formula & space group & method & remark & result \\
\hline
SrCu(SeO4)2 & P-1 & r2SCAN+U & - & unit cell volume (12 atoms) 154.3 Å³ \\
LiPd$_2$Sn & Fm$\bar{3}$m & r²SCAN & - & unit cell volume 249.7 Å³; number of atoms in the cell 16 \\
V$_9$O$_{22}$ & P2$_1$/m & r2SCAN+U & - & unit cell volume (Z = 2) 760.1 Å³ \\
Cd$_2$Zn$_4$SSe$_5$ & Cm & r²SCAN & - & unit cell volume 579.2 Å³; number of formula units Z 2 \\
KZr$_8$Ga$_2$Si$_4$As$_2$ & Cmmm & r²SCAN & - & unit cell volume (Z = 2) 677.3 Å³ \\
monoclinic cupric fluoride & - & r2SCAN+D3 & - & unit cell volume (6 atoms) 68.04 Å³ \\
Co$_2$Ni$_2$Cu$_3$ & Imm2 & EAM (force field) & - & unit cell volume (14 atoms) 158.6 Å³ \\
HgZn$_5$S$_5$Se & P3m1 & r²SCAN & - & unit cell volume 252.0 Å³; number of formula units Z 1; volume per atom 21.00 Å³ \\
ReO3-type CaHfF$_6$ & - & r²SCAN & - & unit cell volume 613.8 Å³; number of atoms in the cell 32 \\
CaRuB$_4$ & Cmmm & r²SCAN & - & unit cell volume 242.9 Å³; number of formula units Z 4 \\
ordered Hf$_{0.5}$Ti$_{0.5}$Ge & Cmmm & optB86b-vdW & - & unit cell volume 139.6 Å³; number of atoms in the cell 8 \\
NiMo$_2$Si$_2$ & C2/m & PET-OMat-S (machine-learned potential) & - & unit cell volume 269.2 Å³; number of atoms in the cell 20 \\
GaBiO4 & Cmmm & HSE06 & - & unit cell volume 139.5 Å³; number of formula units Z 2 \\
MnGaSi & Pnma & HSEsol & - & unit cell volume (Z = 4) 140.1 Å³; volume per atom 11.67 Å³ \\
Au3Cd2 & C2/m & PBEsol & - & unit cell volume 179.2 Å³; number of atoms in the cell 10; volume per atom 17.92 Å³ \\
ordered Mg$_{0.25}$Zn$_{0.75}$O & Pm$\bar{3}$m & r²SCAN & - & unit cell volume 76.96 Å³; number of atoms in the cell 8 \\
CdZn$_3$SeTe$_3$ & Amm2 & LDA & - & unit cell volume (16 atoms) 427.7 Å³ \\
NaAu$_3$O$_4$ & Pm$\bar{3}$n & r²SCAN & - & unit cell volume (16 atoms) 208.2 Å³ \\
CdZn$_2$In$_2$O$_6$ & R3m & r2SCAN+rVV10 & - & unit cell volume (hexagonal axes) 439.5 Å³; number of formula units Z 3 \\
FeBiO$_4$ & I4$_1$md & r²SCAN & - & unit cell volume 295.5 Å³; number of atoms in the cell 24 \\
Pb3SnTe3S & Cm & PET-OMAD-S (machine-learned potential) & - & unit cell volume 985.7 Å³; number of formula units Z 4 \\
CdTi$_2$C & R$\bar{3}$m & PBEsol & - & unit cell volume (hexagonal axes) 173.5 Å³; number of atoms in the cell 12 \\
Cs2P4O11 & C2 & r²SCAN & - & unit cell volume 602.1 Å³; number of atoms in the cell 34 \\
Ga4SeS5 & P1 & PET-MAD-S 1.6+D3(BJ) (machine-learned potential) & - & unit cell volume 217.3 Å³; number of formula units Z 1 \\
NaK$_2$AgO$_2$ & I4/mmm & r2SCAN+D3(BJ) & - & unit cell volume 248.0 Å³; number of formula units Z 2; volume per atom 20.67 Å³ \\
TaCO$_4$ & P2$_1$/c & r2SCAN+rVV10 & - & unit cell volume 306.2 Å³; number of formula units Z 4; volume per atom 12.76 Å³ \\
Sc3SnO & Pm-3m & r²SCAN & - & unit cell volume 87.15 Å³; number of atoms in the cell 5 \\
ZrWS$_4$ & Cm & HSE06+D3(BJ) & - & unit cell volume (Z = 2) 222.8 Å³ \\
ordered HgSe$_{0.75}$Te$_{0.25}$ & Pmm2 & PET-OMat-S (machine-learned potential) & - & unit cell volume (8 atoms) 258.3 Å³ \\
Fe$_2$Co$_2$Pt$_3$ & I4mm & PBE & - & unit cell volume 187.1 Å³; number of atoms in the cell 14 \\
orthorhombic palladium disulfide & Pbca & BLYP & it relaxed far from the starting structure & unit cell volume (Z = 4) 504.6 Å³ \\
InGa$_3$AlSb$_5$ & R3m & revTPSS & - & unit cell volume (hexagonal axes) 904.8 Å³; number of formula units Z 3; volume per atom 30.16 Å³ \\